{"compound": "I6NaPuTl2", "space_group": "No. 146", "method": "r²SCAN+rVV10", "average volume per atom [Å³/atom]": 42.7}
{"compound": "Ba2Y2Bi2S", "space_group": "I4/mmm", "method": "r²SCAN+rVV10", "average volume per atom [Å³/atom]": 34.4}
{"compound": "MgOZr3", "space_group": "No. 221", "method": "r²SCAN", "average volume per atom [Å³/atom]": 18.3}
{"compound": "ordered Hf0.5Zr1.5N", "space_group": "No. 164", "method": "r²SCAN", "average volume per atom [Å³/atom]": 16.1}
{"compound": "LaZnSn2", "space_group": "P4/nmm", "method": "SevenNet-0 (machine-learned potential)", "average volume per atom [Å³/atom]": 26.3}
{"compound": "In3As2Sb", "space_group": "Immm", "system": "+3% biaxial strain in the (001) plane", "method": "LDA", "average volume per atom [Å³/atom]": 24.2}
{"compound": "BeMgS3Zn", "space_group": "No. 31", "method": "r²SCAN+rVV10", "average volume per atom [Å³/atom]": 17.1}
{"compound": "AuRbScTe3", "space_group": "No. 11", "method": "r²SCAN+rVV10", "average volume per atom [Å³/atom]": 32.0}
{"compound": "AlBiSn2", "space_group": "No. 31", "method": "r²SCAN+rVV10", "average volume per atom [Å³/atom]": 33.4}
{"compound": "Al2Ga5P3Sb4", "space_group": "No. 160", "system": "+3% biaxial strain parallel to (0001)", "method": "PET-OMAD-S (machine-learned potential)", "average volume per atom [Å³/atom]": 25.9}
{"compound": "VWNi8", "space_group": "Pmmm", "system": "1 + 1 superlattice", "method": "PBEsol", "average volume per atom [Å³/atom]": 11.1}
{"compound": "CaFeSi2", "space_group": "No. 63", "system": "pressure: 5 GPa", "method": "MACE-MPA-0 (machine-learned potential)", "average volume per atom [Å³/atom]": 16.5}
{"compound": "Mn2Ni9Pt", "space_group": "No. 65", "method": "PBEsol", "average volume per atom [Å³/atom]": 11.1}
{"compound": "SeTeZr", "space_group": "No. 11", "system": "pressure: 8 GPa", "method": "rev-vdW-DF2", "average volume per atom [Å³/atom]": 23.7}
{"compound": "AsB3N2", "space_group": "No. 156", "method": "r²SCAN", "average volume per atom [Å³/atom]": 8.3}
{"compound": "ordered In0.75Al0.25As", "space_group": "No. 156", "method": "SCAN0", "average volume per atom [Å³/atom]": 26.3}